First-principles data

NiAgCu5 (space group R3m), +1% biaxial strain in the (0001) plane
functional: r2SCAN meta-GGA
lattice constant a: 2.625 Å
lattice constant c: 43.49 Å
density: 9.299 g/cm³
mean distance to the nearest neighbour: 2.516 Å
shortest distance from Ni to its first shell of neighbours: 2.467 Å
longest distance from Ni to its first shell of neighbours: 2.703 Å

LaPd2Al2 (space group P4/nmm)
functional: r2SCAN meta-GGA
superconducting gap: 0.89 meV
gap spread: 35 %
London penetration depth: 65 nm
coherence length: 49 nm
Sommerfeld coefficient with phonon enhancement: 19 mJ/(K² mol of formula units)
states of both spins at Fermi level: 0.77 per eV per atom

LuMgNO (space group P4/mmm)
functional: DFT (PBEsol)
lowest optical phonon at the zone centre (negative if imaginary): 151.4 cm⁻¹

Ti2FeB2 (space group Cmmm)
functional: r2SCAN meta-GGA
interband ε2 (3 eV): 18
interband ε2 (5 eV): 11

Zr19TiSnSb12N3 (space group P312)
functional: DFT (PBEsol)
energy of formation: -0.95 eV/atom

CeV2O5 (space group Cmcm)
functional: HSE06 hybrid DFT
sizes of the largest moments within atomic spheres (V): 1.15 μB
sizes of the largest moments within atomic spheres (Ce): 0.94 μB
sizes of the largest moments within atomic spheres (O): 0.13 μB

Hf3B4 (space group Immm)
functional: PBEsol + spin-orbit coupling
highest phonon energy: 92 meV

Nb2FeIr5 (space group Amm2)
functional: r2SCAN meta-GGA
largest spin moment within a sphere: 2.83 μB